| compound | space group | theory | net magnetic moment [μB per formula unit] |
|---|---|---|---|
| Ga2NbS2 (gallium niobium sulfide) | R3m | DFT (LDA) | 0.00 |